Formula & Space group & System & Method & Remark & Result \\
\hline
orpiment (As2S3) & P21/c & Sn on As's site, site 4e at 0.38 0.18 0.01, in the growth that favours it most & r2SCAN+rVV10 with HSE06 band edges & - & formation energy with Fermi level at valence band top (charge +1) 0.61 eV; formation energy with Fermi level at valence band top (charge 0) 1.29 eV; formation energy with Fermi level at valence band top (charge -1) 2.33 eV \\
Rb$_2$S$_2$ & P-62m & $\mathrm{H_{i}}$ defect, defect formation energy minimized over growth conditions & r2SCAN+rVV10 with HSE06 band edges & - & formation energy with Fermi level at valence band top (charge +1) 0.61 eV; formation energy with Fermi level at valence band top (charge 0) 0.95 eV; formation energy with Fermi level at valence band top (charge -1) 2.28 eV \\
La2MgNiO6 & R-3 & La on Mg's site, in the growth that favours it most & r2SCAN with HSE06 band edges & further charges may be stable & formation energy with Fermi level at valence band top (charge +1) 1.47 eV \\
HfZrO$_4$ & P-1 & $\mathrm{V_{Hf}}$ defect, defect formation energy minimized over growth conditions & r2SCAN with HSE06 band edges & further charges may be stable & formation energy with Fermi level at valence band top (charge 0) 6.53 eV; formation energy with Fermi level at valence band top (charge -1) 8.45 eV; formation energy with Fermi level at valence band top (charge -2) 10.32 eV; formation energy with Fermi level at valence band top (charge -3) 12.02 eV; formation energy with Fermi level at valence band top (charge -4) 14.01 eV \\
C$_7$H$_7$NO$_6$Sr & P-1 & $\mathrm{F_{O}}$ defect, Wyckoff 2i, x = 0.35, y = 0.85, z = 0.47, at equilibrium with the decomposition phases & r2SCAN+rVV10 with HSE06 band edges & - & formation energy with Fermi level at valence band top (charge +1) -1.32 eV \\
ZnGaON & Pca21 & O on N's site, in equilibrium with the phases into which the crystal would decompose & r2SCAN with HSE06 band edges & - & formation energy with Fermi level at valence band top (charge +1) -1.85 eV \\
pyrite-type MgTe$_2$ & Pa-3 & $\mathrm{Br_{Te}}$ defect, defect formation energy minimized over growth conditions & r2SCAN+rVV10 with HSE06 band edges & - & formation energy with Fermi level at valence band top (charge +1) 0.99 eV; formation energy with Fermi level at valence band top (charge 0) 1.16 eV; formation energy with Fermi level at valence band top (charge -1) 2.10 eV \\
Sr$_3$Ge$_2$B$_6$O$_{16}$ & P-1 & $\mathrm{Ge_{B}}$ defect, 2i, frac. coords. 0.27 0.74 0.3, growth conditions minimizing the defect's E$_{form}$ & r2SCAN with HSE06 band edges & - & formation energy with Fermi level at valence band top (charge +1) -2.25 eV; formation energy with Fermi level at valence band top (charge 0) 2.34 eV; formation energy with Fermi level at valence band top (charge -1) 5.94 eV \\
Ga$_4$SnSb$_2$Se & I-42m & $\mathrm{F_{Se}}$ defect, defect formation energy minimized over growth conditions & r2SCAN+rVV10 with HSE06 band edges & further charges may be stable & formation energy with Fermi level at valence band top (charge +1) 1.84 eV; formation energy with Fermi level at valence band top (charge -1) 1.94 eV \\
antifluorite Na$_2$Se & - & $\mathrm{V_{Se}}$ defect, defect formation energy minimized over growth conditions & r2SCAN+rVV10 with HSE06 band edges & further charges may be stable & formation energy with Fermi level at valence band top (charge +2) -2.81 eV; formation energy with Fermi level at valence band top (charge +1) -1.56 eV; formation energy with Fermi level at valence band top (charge 0) 0.76 eV \\
ThNI & P4/nmm & $\mathrm{H_{i}}$ defect, defect formation energy minimized over growth conditions & r2SCAN+rVV10 with HSE06 band edges & - & formation energy with Fermi level at valence band top (charge +1) -0.45 eV; formation energy with Fermi level at valence band top (charge 0) 2.70 eV; formation energy with Fermi level at valence band top (charge -1) 4.34 eV \\
m-ZrO$_2$ & - & $\mathrm{Ga_{Zr}}$ defect, defect formation energy minimized over growth conditions & r2SCAN with HSE06 band edges & further charges may be stable & formation energy with Fermi level at valence band top (charge +1) 1.60 eV; formation energy with Fermi level at valence band top (charge -1) 3.62 eV \\
Ag$_3$NbS$_4$ & P-43m & $\mathrm{Ag_{Nb}}$ defect, defect formation energy minimized over growth conditions & r2SCAN+rVV10 with HSE06 band edges & further charges may be stable & formation energy with Fermi level at valence band top (charge -4) 11.24 eV \\
CuZnGaSe$_3$ & Cm & $\mathrm{Mg_{Ga}}$ defect, defect formation energy minimized over growth conditions & r2SCAN with HSE06 band edges & - & formation energy with Fermi level at valence band top (charge 0) 0.36 eV; formation energy with Fermi level at valence band top (charge -1) 0.68 eV \\
Te2SO7 & Pmn21 & interstitial O, in the growth that favours it most & r2SCAN+rVV10 with HSE06 band edges & further charges may be stable & formation energy with Fermi level at valence band top (charge +1) 1.56 eV; formation energy with Fermi level at valence band top (charge 0) 2.84 eV; formation energy with Fermi level at valence band top (charge -1) 4.81 eV; formation energy with Fermi level at valence band top (charge -2) 6.56 eV \\
Mg2SeS & P3m1 & Se vacancy, in the growth that favours it most & r2SCAN with HSE06 band edges & - & formation energy with Fermi level at valence band top (charge +2) -2.65 eV; formation energy with Fermi level at valence band top (charge +1) -0.70 eV; formation energy with Fermi level at valence band top (charge 0) 1.49 eV; formation energy with Fermi level at valence band top (charge -1) 5.47 eV; formation energy with Fermi level at valence band top (charge -2) 10.10 eV \\
KGeH$_3$ & P2$_1$/m & $\mathrm{Li_{Ge}}$ defect, atomic chemical potentials pinned by the products of host decomposition & r2SCAN with HSE06 band edges & - & formation energy with Fermi level at valence band top (charge +1) -0.43 eV; formation energy with Fermi level at valence band top (charge -1) 3.50 eV \\
Rb$_2$PdF$_6$ & Fm-3m & $\mathrm{Sr_{Rb}}$ defect, defect formation energy minimized over growth conditions & r2SCAN with HSE06 band edges & further charges may be stable; Its formation energy is below zero at every Fermi level, so either the crystal takes up this defect in bulk, or a competing phase that would limit it isn't listed & formation energy with Fermi level at valence band top (charge +1) -2.35 eV; formation energy with Fermi level at valence band top (charge 0) -0.12 eV \\
SrGa$_2$O$_4$ & P2$_1$/c & $\mathrm{Si_{Ga}}$ defect, 4e position (0.26, 0.61, 0.93), grown under conditions most conducive to this defect & r2SCAN with HSE06 band edges & further charges may be stable & formation energy with Fermi level at valence band top (charge +1) -2.90 eV; formation energy with Fermi level at valence band top (charge -1) 6.22 eV \\
Bi$_3$AsTe$_6$ & R3m & $\mathrm{V_{Bi}}$ defect, at (0, 0, 0.51) on Wyckoff site 3a, growth optimized to form this defect & r2SCAN+rVV10 with HSE06 band edges & - & formation energy with Fermi level at valence band top (charge +1) 0.91 eV; formation energy with Fermi level at valence band top (charge -3) 1.39 eV \\
schafarzikite-type MgSb$_2$O$_4$ & - & $\mathrm{Sb_{i}}$ defect, defect formation energy minimized over growth conditions & r2SCAN with HSE06 band edges & further charges may be stable & formation energy with Fermi level at valence band top (charge +3) -1.42 eV; formation energy with Fermi level at valence band top (charge +2) 0.31 eV; formation energy with Fermi level at valence band top (charge +1) 2.11 eV; formation energy with Fermi level at valence band top (charge 0) 4.29 eV; formation energy with Fermi level at valence band top (charge -1) 6.94 eV \\
Ga$_2$SiSe & I-42d & $\mathrm{V_{Ga}}$ defect, defect formation energy minimized over growth conditions & r2SCAN with HSE06 band edges & - & formation energy with Fermi level at valence band top (charge +3) 2.61 eV; formation energy with Fermi level at valence band top (charge +2) 2.29 eV; formation energy with Fermi level at valence band top (charge +1) 1.99 eV; formation energy with Fermi level at valence band top (charge -1) 2.72 eV; formation energy with Fermi level at valence band top (charge -2) 4.16 eV; formation energy with Fermi level at valence band top (charge -3) 5.80 eV \\
tetragonal scheelite BiVO4 & I41/a & Cl on O's site, in the growth that favours it most & r2SCAN with HSE06 band edges & - & formation energy with Fermi level at valence band top (charge +1) -0.57 eV; formation energy with Fermi level at valence band top (charge 0) 1.66 eV \\
In$_2$Se$_3$ & Imm2 & $\mathrm{V_{In}}$ defect, defect formation energy minimized over growth conditions & r2SCAN+rVV10 with HSE06 band edges & - & formation energy with Fermi level at valence band top (charge -1) 1.96 eV; formation energy with Fermi level at valence band top (charge -2) 3.13 eV; formation energy with Fermi level at valence band top (charge -3) 4.44 eV \\
ZnAl$_2$S$_4$ & Fd-3m & $\mathrm{Zn_{Al}}$ defect, defect formation energy minimized over growth conditions & r2SCAN with HSE06 band edges & further charges may be stable & formation energy with Fermi level at valence band top (charge 0) 1.69 eV; formation energy with Fermi level at valence band top (charge -1) 2.44 eV \\
Li3HoSb2 & P-3m1 & interstitial Li, in the growth that favours it most & r2SCAN with HSE06 band edges & - & formation energy with Fermi level at valence band top (charge +1) 0.66 eV; formation energy with Fermi level at valence band top (charge 0) 0.79 eV \\
Na$_4$Pt$_3$TiO$_8$ & C2/m & $\mathrm{V_{Na}}$ defect, defect at 4f (0.25, 0.25, 0.5), synthesis conditions under which it forms most readily & r2SCAN with HSE06 band edges & further charges may be stable & formation energy with Fermi level at valence band top (charge 0) 0.94 eV; formation energy with Fermi level at valence band top (charge -1) 1.49 eV \\
tetragonal rutile SnO$_2$ & - & $\mathrm{Br_{O}}$ defect, defect formation energy minimized over growth conditions & r2SCAN with HSE06 band edges & further charges may be stable & formation energy with Fermi level at valence band top (charge +1) 1.36 eV; formation energy with Fermi level at valence band top (charge 0) 4.17 eV \\
Al$_2$SbAs & I-42d & $\mathrm{Si_{Al}}$ defect, defect formation energy minimized over growth conditions & r2SCAN+rVV10 with HSE06 band edges & - & formation energy with Fermi level at valence band top (charge +1) -0.03 eV; formation energy with Fermi level at valence band top (charge -1) 3.37 eV; formation energy with Fermi level at valence band top (charge -2) 5.85 eV \\
Sr$_3$(BO$_3$)P & P6$_3$/mmc & $\mathrm{Li_{Sr}}$ defect, 4f site at (1/3, 2/3, 0.6), at the chemical potential limit minimizing the defect formation energy & r2SCAN with HSE06 band edges & further charges may be stable & formation energy with Fermi level at valence band top (charge 0) 1.34 eV; formation energy with Fermi level at valence band top (charge -1) 2.12 eV \\
Mg$_2$Cd$_2$Te$_3$Se & C2 & $\mathrm{Te_{Se}}$ defect, defect formation energy minimized over growth conditions & r2SCAN+rVV10 with HSE06 band edges & Its formation energy is below zero at every Fermi level, so either the crystal takes up this defect in bulk, or a competing phase that would limit it isn't listed & formation energy with Fermi level at valence band top (charge +2) 0.29 eV; formation energy with Fermi level at valence band top (charge 0) -0.25 eV \\
CaB2C2 & I4/mcm & N on C's site, in the growth that favours it most & r2SCAN with HSE06 band edges & - & formation energy with Fermi level at valence band top (charge +1) -0.81 eV; formation energy with Fermi level at valence band top (charge 0) 0.17 eV \\